Simulation summary

| Formula | Symmetry | Method | Remark | Result |
|---|---|---|---|---|
| Fe2Mo | P63/mmc | PBE | doubtful | volume of the unit cell (Z = 4) 147.0 Å³ |
| SrIn2AsP | Pnma | r2SCAN+rVV10 | - | volume of the unit cell (20 atoms) 541.0 Å³ |
| RbGeBr3 | Pna21 | r2SCAN+rVV10 | - | volume of the unit cell (Z = 4) 677.4 Å³ |
| Li2ClI | R-3m | LDA | - | volume of the unit cell (hexagonal axes, 12 atoms) 241.6 Å³ |
| Cd2Zn2Hg2S3Se3 | Cm | AM05 | - | volume of the unit cell 605.9 Å³; number of atoms in the cell 24; volume per atom 25.24 Å³ |
| TlScF6 | R-3 | r2SCAN | - | volume of the unit cell (hexagonal axes) 367.4 Å³; number of atoms in the cell 24 |
| Ca2CdGe | Fmmm | PBE | - | volume of the unit cell (Z = 8) 820.4 Å³ |
| BaMgAg2V2O8 | P-3 | PBEsol+U | - | volume of the unit cell (14 atoms) 189.0 Å³; volume per atom 13.50 Å³ |
| CuPt-ordered In2PAs | R3m | GFN1-xTB (tight binding) | - | volume of the unit cell (hexagonal axes) 326.9 Å³; number of atoms in the cell 12 |
| TiPtCuIn | F-43m | PET-OMat-S (machine-learned potential) | - | volume of the unit cell 258.5 Å³; number of formula units Z 4 |
| GaAl3N4 | P3m1 | PBE | - | volume of the unit cell 87.31 Å³; number of formula units Z 1 |
| Ba3AlSnF5 | R3m | LDA | - | volume of the unit cell (hexagonal axes, Z = 3) 622.5 Å³ |
| MgHg3Zn4S8 | Pm | PBEsol | - | volume of the unit cell 349.6 Å³; number of formula units Z 1; volume per atom 21.85 Å³ |
| MoPt2-type VNi2 | - | PET-OMAD-S (machine-learned potential) | - | volume of the unit cell (Z = 2) 65.87 Å³ |
| W | Im-3m | r2SCAN | - | volume of the unit cell (2 atoms) 31.94 Å³ |
| AuZr2O2 | I4/mmm | r2SCAN | - | volume of the unit cell 148.9 Å³; number of formula units Z 2 |
| Cu3Al3SiSe8 | P-4 | HSE06 | - | volume of the unit cell (Z = 1) 339.3 Å³ |
| KAgPo | P4/nmm | r2SCAN | - | volume of the unit cell 196.8 Å³; number of formula units Z 2 |
| Sm4IrGa12 | Im-3m | r2SCAN | - | volume of the unit cell (Z = 2) 646.0 Å³; volume per atom 19.00 Å³ |
| Ge4Te3Se | R3m | r2SCAN+rVV10 | - | volume of the unit cell (hexagonal axes) 633.6 Å³; number of atoms in the cell 24; volume per atom 26.40 Å³ |
| Cs2O | Pnnm | PET-MAD-S 1.6 (machine-learned potential) | - | volume of the unit cell (6 atoms) 193.8 Å³ |
| WMoO6 | Imma | MACE-MPA-0 (machine-learned potential) | - | volume of the unit cell 466.1 Å³; number of formula units Z 4; volume per atom 14.57 Å³ |
| hexagonal WSi2 | P6222 | PBE | - | volume of the unit cell (Z = 3) 122.6 Å³ |
| rock-salt AgBr | Fm-3m | PET-OMAD-S (machine-learned potential) | - | volume of the unit cell 182.9 Å³; number of atoms in the cell 8 |